[r²SCAN+rVV10] Ag2GaTe3 (Cc): energy above the hull (EAH) = 52 meV atom⁻¹, cohesion energy = 2.98 eV/atom, density of states at the Fermi level = 0.49 per eV per atom, bare electronic specific heat coefficient γ = 6.96 mJ/(mol K²), density = 6.13 g/cm^3, formation energy E_f calculated with spin–orbit coupling (SOC) = -0.168 eV/atom
[DFT-r2SCAN] Na2PtC2 (P-3m1, #164): vibrational entropy at 50 K = 21.0 J/(mol K), vibrational entropy at 100 K = 52.5 J/(mol K), vibrational entropy at 200 K = 104.5 J/(mol K), vibrational entropy at 298 K = 143.0 J/(mol K), vibrational entropy at 600 K = 218.5 J/(mol K), vibrational entropy at 1000 K = 278.0 J/(mol K)
[PBEsol+DMFT] GdPd3B (Pm-3m, #221): Sommerfeld coefficient γ = 6.480 mJ/(mol K²)
[DFT-r2SCAN] NiSi2P3 (Imm2): isochoric molar heat capacity at 50 K = 16.8 J/(mol K), isochoric molar heat capacity at 100 K = 49.8 J/(mol K), isochoric molar heat capacity at 200 K = 99.0 J/(mol K), isochoric molar heat capacity at 298 K = 121.8 J/(mol K), isochoric molar heat capacity at 600 K = 141.6 J/(mol K), isochoric molar heat capacity at 1000 K = 147.0 J/(mol K)